{"formula": "RhCu", "sg": "P4/nmm", "xc": "r2SCAN meta-GGA", "resistivity times mean free path along worst axis [×10⁻¹⁶ Ω m²]": 9.95}
{"formula": "VCr5Rh6", "sg": "Immm", "xc": "r2SCAN meta-GGA", "resistivity times mean free path along worst axis [×10⁻¹⁶ Ω m²]": 17.2}
{"formula": "PtCu₃Zn₄", "sg": "Pmma", "xc": "r2SCAN meta-GGA", "resistivity times mean free path along worst axis [×10⁻¹⁶ Ω m²]": 10.3}
{"formula": "Ba₂NiZn₃Ge₄", "sg": "P4̄m2", "xc": "r2SCAN meta-GGA", "resistivity times mean free path along worst axis [×10⁻¹⁶ Ω m²]": 46.2}
{"formula": "CaIn₅Bi₂", "sg": "Pbam", "xc": "r2SCAN+rVV10", "resistivity times mean free path along worst axis [×10⁻¹⁶ Ω m²]": 31.2}
{"formula": "Mg₂NiAuN", "sg": "P4/mmm", "xc": "r2SCAN meta-GGA", "resistivity times mean free path along worst axis [×10⁻¹⁶ Ω m²]": 42.5}
{"formula": "La₂YPt₄Ga₃", "sg": "P4̄m2", "xc": "r2SCAN meta-GGA", "resistivity times mean free path along worst axis [×10⁻¹⁶ Ω m²]": 48.8}
{"formula": "Ce2CoGe", "sg": "P21/m", "xc": "r2SCAN meta-GGA", "resistivity times mean free path along worst axis [×10⁻¹⁶ Ω m²]": 33.2, "spin polarisation of current [%]": 24}
{"formula": "Ni4SiB", "sg": "Pnma", "xc": "r2SCAN meta-GGA", "resistivity times mean free path along worst axis [×10⁻¹⁶ Ω m²]": 18.7}
{"formula": "Y₂Zn₄GaAl₃", "sg": "P4̄m2", "xc": "r2SCAN meta-GGA", "resistivity times mean free path along worst axis [×10⁻¹⁶ Ω m²]": 29.7}
{"formula": "Zr₆Rh₅Au", "sg": "Immm", "xc": "r2SCAN meta-GGA", "resistivity times mean free path along worst axis [×10⁻¹⁶ Ω m²]": 12.9}
{"formula": "LaNiAsN", "sg": "P4/nmm", "xc": "r2SCAN meta-GGA", "resistivity times mean free path along worst axis [×10⁻¹⁶ Ω m²]": 41.7}
{"formula": "AcMgZn2In", "sg": "I-4m2", "xc": "r2SCAN meta-GGA", "resistivity times mean free path along worst axis [×10⁻¹⁶ Ω m²]": 16.6}
{"formula": "La2Ta3Ge4", "sg": "P21/c", "xc": "r2SCAN meta-GGA", "resistivity times mean free path along worst axis [×10⁻¹⁶ Ω m²]": 35.2}
{"formula": "ScRuB₄", "sg": "Cmmm", "xc": "r2SCAN meta-GGA", "resistivity times mean free path along worst axis [×10⁻¹⁶ Ω m²]": 29.7}
{"formula": "Cr2VTe4", "sg": "C2/m", "xc": "r2SCAN meta-GGA", "resistivity times mean free path along worst axis [×10⁻¹⁶ Ω m²]": 101, "spin polarisation of current [%]": 95}